Computed values

Compound  Space group  System  Method  Remark  Result
wurtzite gallium nitride  -  Al–B defect pair (Al_Ga–B_Ga)  HSE  -  (+/0) defect level above the top of the valence band 0.12 eV; (+/0) defect level below the bottom of the conduction band 3.08 eV
LiNbCl6  R-3  Dy on Li's site  DD-RSH-CAM  further charges may be stable; The perfect crystal gains by a distortion that a defect or a carrier set off in another calculation, so it is probably unstable at 0 K, and these numbers are for the undistorted form; 4f levels left out  (2+/+) defect level above the top of the valence band 3.10 eV; (2+/+) defect level below the bottom of the conduction band 1.16 eV
chalcopyrite magnesium germanium phosphide  -  substitutional Al impurity at the Ge site  r2SCAN with HSE06 band edges  -  (0/-) defect level above the top of the valence band 0.05 eV; (0/-) defect level below the bottom of the conduction band 2.06 eV
ordered CdTe₀.₂₅Se₀.₇₅  Pmm2, orthorhombic  Te vacancy  HSE  further charges may be stable  (2+/0) defect level above the top of the valence band 1.00 eV; (2+/0) defect level below the bottom of the conduction band 0.28 eV
double perovskite barium indium niobate  -  Ba vacancy  HSE  -  (0/2-) defect level above the top of the valence band 0.66 eV; (0/2-) defect level below the bottom of the conduction band 4.46 eV
2H-tungsten diselenide  -  substitutional In impurity at the W site  DD-RSH-CAM  further charges may be stable  (0/-) defect level above the top of the valence band 0.67 eV; (0/-) defect level below the bottom of the conduction band 0.85 eV
Cu₂ZnSiTe₂S₂  C2, monoclinic  Si vacancy  r2SCAN with HSE06 band edges  -  (2+/+) defect level above the top of the valence band 0.49 eV; (2+/+) defect level below the bottom of the conduction band 1.29 eV; (-/2-) defect level above the top of the valence band 0.60 eV; (-/2-) defect level below the bottom of the conduction band 1.18 eV; (2-/3-) defect level above the top of the valence band 1.56 eV; (2-/3-) defect level below the bottom of the conduction band 0.22 eV
ScSbSe₃  P2₁/m, monoclinic  Se vacancy, on the 2e position, fractional coordinates 0.4, 0.25, 0.16  DD-RSH-CAM  further charges may be stable  (2+/0) defect level above the top of the valence band 0.31 eV; (2+/0) defect level below the bottom of the conduction band 0.93 eV
majindeite (Mg₂Mo₃O₈)  -  substitutional Al impurity at the Mg site, Wyck. 2b, frac. coords. 1/3 2/3 0  HSE  -  (+/0) defect level above the top of the valence band 2.56 eV; (+/0) defect level below the bottom of the conduction band 0.42 eV
double perovskite Ba2ScTaO6  Fm-3m  F on O's site  r2SCAN with HSE06 band edges  further charges may be stable  (+/0) defect level above the top of the valence band 4.65 eV; (+/0) defect level below the bottom of the conduction band 0.01 eV
Ba₂HfSe₂S₂  I4/mmm, tetragonal  substitutional Nb impurity at the Hf site  HSE  further charges may be stable  (+/0) defect level above the top of the valence band 0.92 eV; (+/0) defect level below the bottom of the conduction band 0.48 eV
a-Al₀.₄₂₈₆O₀.₄₂₈₆N₀.₁₄₂₉  -  O vacancy, site-to-site average  HSE  this method failed its lab check in oxides; a learned potential made the glass; often metastable  (0/-) defect level above the top of the valence band 4.72 eV; (0/-) defect level below the bottom of the conduction band -0.15 eV; (-/2-) defect level above the top of the valence band 4.60 eV; (-/2-) defect level below the bottom of the conduction band -0.03 eV; (0/2-) defect level above the top of the valence band 4.66 eV; (0/2-) defect level below the bottom of the conduction band -0.09 eV
Rb₂WO₄ (rubidium tungstate)  C2/m, monoclinic  native O interstitial  HSE  -  (+/0) defect level above the top of the valence band 0.34 eV; (+/0) defect level below the bottom of the conduction band 5.84 eV; (0/-) defect level above the top of the valence band 3.57 eV; (0/-) defect level below the bottom of the conduction band 2.60 eV; (-/2-) defect level above the top of the valence band 4.88 eV; (-/2-) defect level below the bottom of the conduction band 1.30 eV
Hg₂GeO₄  Fddd, orthorhombic  substitutional vanadium impurity at the Ge site  HSE  -  (+/0) defect level above the top of the valence band 2.24 eV; (+/0) defect level below the bottom of the conduction band 0.04 eV
Lu₂Ge₂O₇ (lutetium pyrogermanate)  P1̄, triclinic  Lu-on-Ge antisite defect, Wyckoff site 2i, x = 0.23, y = 0.94, z = 0.35  HSE  -  (2+/+) defect level above the top of the valence band 0.66 eV; (2+/+) defect level below the bottom of the conduction band 4.64 eV; (+/-) defect level above the top of the valence band 1.50 eV; (+/-) defect level below the bottom of the conduction band 3.81 eV
ordered Sn₀.₅Ge₀.₅O₂  Cmmm, orthorhombic  native Ge interstitial  r2SCAN with HSE06 band edges  further charges may be stable  (4+/2+) defect level above the top of the valence band 2.25 eV; (4+/2+) defect level below the bottom of the conduction band 0.72 eV; (2+/+) defect level above the top of the valence band 2.89 eV; (2+/+) defect level below the bottom of the conduction band 0.08 eV; (+/0) defect level above the top of the valence band 2.95 eV; (+/0) defect level below the bottom of the conduction band 0.02 eV
Lu4Zr3O12  P1  interstitial Zr  DD-RSH-CAM  -  (4+/3+) defect level above the top of the valence band 4.54 eV; (4+/3+) defect level below the bottom of the conduction band 2.69 eV; (3+/2+) defect level above the top of the valence band 4.81 eV; (3+/2+) defect level below the bottom of the conduction band 2.42 eV; (2+/+) defect level above the top of the valence band 5.25 eV; (2+/+) defect level below the bottom of the conduction band 1.98 eV
rutile (titanium dioxide)  -  H at an interstitial site  HSE  sensitive to the host's soft mode  (+/0) defect level above the top of the valence band 3.16 eV; (+/0) defect level below the bottom of the conduction band 0.22 eV
ordered MgSe₀.₇₅S₀.₂₅  Pmn2₁, orthorhombic  substitutional N impurity at the Se site, 4b (0.25, 0.33, 0.12)  r2SCAN+rVV10 with HSE06 band edges  -  (0/-) defect level above the top of the valence band 0.81 eV; (0/-) defect level below the bottom of the conduction band 3.05 eV
MoN₂ (molybdenum dinitride)  P6₃/mmc, hexagonal  substitutional Si impurity at the N site  r2SCAN with HSE06 band edges  -  (0/-) defect level above the top of the valence band 0.03 eV; (0/-) defect level below the bottom of the conduction band 1.55 eV
HfSiO4  I41/amd  vacancy of Hf next to interstitial H  r²SCAN  the host may rearrange around v_Hf–H_i(+1)  (+/-) defect level above the top of the valence band 0.48 eV
hexagonal lanthana  P3̄m1, trigonal  Hf–vacancy defect pair (Hf_La–V_O)  HSE  -  (3+/2+) defect level above the top of the valence band 4.08 eV; (3+/2+) defect level below the bottom of the conduction band 1.23 eV; (2+/+) defect level above the top of the valence band 4.19 eV; (2+/+) defect level below the bottom of the conduction band 1.11 eV
InO (indium monoxide)  I4/mmm, tetragonal  In vacancy  HSE  further charges may be stable  (+/-) defect level above the top of the valence band 0.87 eV; (+/-) defect level below the bottom of the conduction band 0.77 eV; (-/2-) defect level above the top of the valence band 1.50 eV; (-/2-) defect level below the bottom of the conduction band 0.13 eV
ordered Hf₀.₅Zr₀.₅O₂  Pc, monoclinic  Y–H defect pair (Y_Hf–Hᵢ), ordered alloy structure  PBE0  -  (+/0) defect level above the top of the valence band 0.81 eV; (0/2-) defect level above the top of the valence band 4.41 eV